First-principles data

When yttrium protactinium vanadium oxide (YPaV₂O₈) (I4̄m2, no. 119) is calculated with r2SCAN, the mean Y Bader volume is 11.9 Å^3, the mean Pa Bader volume is 15.2 Å^3, the mean V Bader volume is 8.6 Å^3 and the mean O Bader volume is 14.7 Å^3.
We ran r2SCAN+U on magnesium tin vanadium fluoride (MgSnVF₆) (P3̄1c, no. 163) and found that its mean Mg Bader volume is 4.5 Å^3, its mean Sn Bader volume is 20.1 Å^3, its mean V Bader volume is 10.6 Å^3 and its mean F Bader volume is 15.3 Å^3.
We ran r2SCAN on barium zinc silicide (BaZnSi) (P6₃/mmc, no. 194) and found that its mean Ba Bader volume is 28.5 Å^3, its mean Zn Bader volume is 21.3 Å^3 and its mean Si Bader volume is 30.7 Å^3.
We ran r2SCAN+U on UNaI₄Cl₂ (C2, no. 5) and found that its mean Na Bader volume is 10.7 Å^3, its mean U Bader volume is 19.6 Å^3, its mean I Bader volume is 52.1 Å^3 and its mean Cl Bader volume is 37.0 Å^3.
When C₈H₁₀BaN₂O₇ (C2/c, no. 15) is calculated with r2SCAN+rVV10, the mean Ba Bader volume is 24.2 Å^3, the mean C Bader volume is 6.3 Å^3, the mean O Bader volume is 17.1 Å^3, the mean N Bader volume is 10.4 Å^3 and the mean H Bader volume is 4.8 Å^3.
When the Hf-Ni-Au-Al compound Hf₃NiAu₂Al₃ (P6̄2m, no. 189) is calculated with r2SCAN, the mean Hf Bader volume is 14.3 Å^3, the mean Ni Bader volume is 25.1 Å^3, the mean Au Bader volume is 29.6 Å^3 and the mean Al Bader volume is 9.4 Å^3.
We ran r2SCAN+U on copper(II) hexafluorotitanate (I4/mmm, no. 139) and found that its mean Cu Bader volume is 8.6 Å^3, its mean Ti Bader volume is 6.5 Å^3 and its mean F Bader volume is 15.2 Å^3.
When C₁₄H₁₄N₄O₇ (P2₁, no. 4) is calculated with r2SCAN+rVV10, the mean C Bader volume is 8.1 Å^3, the mean H Bader volume is 5.9 Å^3, the mean O Bader volume is 16.1 Å^3 and the mean N Bader volume is 8.8 Å^3.
When yttrium zirconium gallium antimonide (Y₂Zr₂GaSb) (I4mm, no. 107) is calculated with r2SCAN, the mean Y Bader volume is 18.5 Å^3, the mean Zr Bader volume is 20.7 Å^3, the mean Ga Bader volume is 32.7 Å^3 and the mean Sb Bader volume is 38.2 Å^3.
We ran r2SCAN+rVV10 on HfBr₂Cl₆ (C2/c, no. 15) and found that its mean Hf Bader volume is 11.9 Å^3, its mean Br Bader volume is 30.9 Å^3 and its mean Cl Bader volume is 31.3 Å^3.
We ran r2SCAN on GaNaSiS₄ (Cmcm, no. 63) and found that its mean Na Bader volume is 9.4 Å^3, its mean Ga Bader volume is 12.7 Å^3, its mean Si Bader volume is 5.8 Å^3 and its mean S Bader volume is 32.0 Å^3.
We ran r2SCAN on the Sr-Rh-Sn compound SrRh₂Sn₂ (P4/nmm, no. 129) and found that its mean Sr Bader volume is 18.8 Å^3, its mean Rh Bader volume is 23.7 Å^3 and its mean Sn Bader volume is 22.3 Å^3.
We ran r2SCAN on yttrium protactinium molybdenum oxide (Y₂PaMoO₈) (Cmmm, no. 65) and found that its mean Y Bader volume is 12.4 Å^3, its mean Pa Bader volume is 16.1 Å^3, its mean Mo Bader volume is 9.9 Å^3 and its mean O Bader volume is 14.7 Å^3.
When strontium lanthanum zinc oxide (SrLa₂ZnO₅) (I4/mcm, no. 140) is calculated with r2SCAN, the mean Sr Bader volume is 17.7 Å^3, the mean La Bader volume is 17.3 Å^3, the mean Zn Bader volume is 10.4 Å^3 and the mean O Bader volume is 14.1 Å^3.
We ran r2SCAN on ScZrCu2 (Cmcm) and found that its mean Sc Bader volume is 11.9 Å^3, its mean Zr Bader volume is 16.3 Å^3 and its mean Cu Bader volume is 20.3 Å^3.
When Rh(SO4)F (P-1) is calculated with r2SCAN, the mean Rh Bader volume is 11.9 Å^3, the mean S Bader volume is 3.4 Å^3, the mean O Bader volume is 13.6 Å^3 and the mean F Bader volume is 12.2 Å^3.
We ran r2SCAN+U on MoO₅P (P1̄, no. 2) and found that its mean Mo Bader volume is 9.8 Å^3, its mean P Bader volume is 2.7 Å^3 and its mean O Bader volume is 15.4 Å^3.
We ran r2SCAN on trigonal kalsilite (AlKSiO₄) and found that its mean K Bader volume is 19.7 Å^3, its mean Al Bader volume is 3.5 Å^3, its mean Si Bader volume is 2.7 Å^3 and its mean O Bader volume is 18.1 Å^3.
When the Rh-Nb-Ga compound Rh₂NbGa (I4/mmm, no. 139) is calculated with r2SCAN, the mean Rh Bader volume is 16.8 Å^3, the mean Nb Bader volume is 12.6 Å^3 and the mean Ga Bader volume is 12.6 Å^3.
We ran r2SCAN+U on MnOF (P4₁2₁2, no. 92) and found that its mean Mn Bader volume is 8.0 Å^3, its mean O Bader volume is 12.6 Å^3 and its mean F Bader volume is 11.7 Å^3.
When LaNiSb (I41md) is calculated with r2SCAN, the mean La Bader volume is 23.1 Å^3, the mean Ni Bader volume is 19.0 Å^3 and the mean Sb Bader volume is 29.6 Å^3.
When silver manganese chloride (AgMnCl₃) (R3̄, no. 148) is calculated with r2SCAN+U, the mean Ag Bader volume is 20.4 Å^3, the mean Mn Bader volume is 11.4 Å^3 and the mean Cl Bader volume is 27.4 Å^3.
When Sr2CaNbO6 (C2/m) is calculated with r2SCAN, the mean Sr Bader volume is 17.2 Å^3, the mean Ca Bader volume is 11.1 Å^3, the mean Nb Bader volume is 8.7 Å^3 and the mean O Bader volume is 15.0 Å^3.
When Ba₆Si₂O (P2₁/c, no. 14) is calculated with r2SCAN, the mean Ba Bader volume is 34.2 Å^3, the mean Si Bader volume is 53.0 Å^3 and the mean O Bader volume is 17.5 Å^3.